First-principles data

Formula	Space group	Case	Functional	Share of the lattice thermal conductivity that is tunnelling between modes at 300 K by the Boltzmann equation in r2SCAN, with one element's mass changed [%]	Share of the heat-carrying phonons' scattering that is by four-phonon collisions at 300 K by the Boltzmann equation in r2SCAN, with one element's mass changed [%]	Free path beyond which half of the heat is carried at 300 K by the Boltzmann equation in r2SCAN, with one element's mass changed [nm]	Lattice thermal conductivity along a at 300 K by the Boltzmann equation in r2SCAN, with one element's mass changed [W/(m K)]	Lattice thermal conductivity along b at 300 K by the Boltzmann equation in r2SCAN, with one element's mass changed [W/(m K)]	Lattice thermal conductivity along c at 300 K by the Boltzmann equation in r2SCAN, with one element's mass changed [W/(m K)]
Cd6GeO8	Fm-3m	temperature: 300, mass of: Ge, mass: 195.1	Boltzmann equation in r²SCAN, with Ge's mass set to 195.1	9.11	7.5	48.1	4.64	4.64	4.64
ZnBe2Se3	Cc	temperature: 300, grain: 20, mass of: Zn, mass: 9.0	Boltzmann equation in r²SCAN+rVV10, with Zn's mass set to 9	0.54	8.3	185.5	50.38	45.49	49.83